- BaTm₂NiO₅ (Immm): r²SCAN+U shifted to the HSE06 gap refractive index n (λ → ∞) 2.01, electronic dielectric constant 4.04, RI at 589 nm 2.05, long-wavelength birefringence 0.030, birefringence value (Δn) at λ = 589 nm 0.033, V-number 38
- ScSnF₇ (P2₁/c): r²SCAN shifted to the HSE06 gap refractive index n (λ → ∞) 1.50, electronic dielectric constant 2.26, RI at 589 nm 1.51, long-wavelength birefringence 0.012, birefringence value (Δn) at λ = 589 nm 0.012, V-number 74
- Na3PuO4(OH)2 (Fdd2): r²SCAN shifted to the HSE06 gap refractive index n (λ → ∞) 1.82, electronic dielectric constant 3.30, RI at 589 nm 1.87, long-wavelength birefringence 0.128, birefringence value (Δn) at λ = 589 nm 0.137, V-number 19
- Rb₂PaPu₂S₆ (C2/m): r²SCAN+rVV10 shifted to the HSE06 gap refractive index n (λ → ∞) 2.14, electronic dielectric constant 4.60, RI at 589 nm 2.38, long-wavelength birefringence 0.318, birefringence value (Δn) at λ = 589 nm 1.062, photon energy at which the direct absorption coefficient reaches 1 μm⁻¹ 2.08 eV
- ZrGeTe₃Se (Cmc2₁): r²SCAN+rVV10 shifted to the HSE06 gap refractive index n (λ → ∞) 3.53, electronic dielectric constant 12.4, RI at 589 nm 4.13, long-wavelength birefringence 0.590, birefringence value (Δn) at λ = 589 nm 1.003, photon energy at which the direct absorption coefficient reaches 1 μm⁻¹ 1.23 eV
- PdP2O6 (C2/c): r²SCAN shifted to the HSE06 gap refractive index n (λ → ∞) 1.69, electronic dielectric constant 2.86, RI at 589 nm 1.71, long-wavelength birefringence 0.140, birefringence value (Δn) at λ = 589 nm 0.158, V-number 40
- NaYCl₄ (P2/c): r²SCAN+rVV10 shifted to the HSE06 gap refractive index n (λ → ∞) 1.70, electronic dielectric constant 2.89, RI at 589 nm 1.72, long-wavelength birefringence 0.029, birefringence value (Δn) at λ = 589 nm 0.032, V-number 41
- NaNbS₆ (Cc): r²SCAN shifted to the HSE06 gap refractive index n (λ → ∞) 2.58, electronic dielectric constant 6.65, RI at 589 nm 2.81, long-wavelength birefringence 0.162, birefringence value (Δn) at λ = 589 nm 0.181, photon energy at which the direct absorption coefficient reaches 1 μm⁻¹ 2.59 eV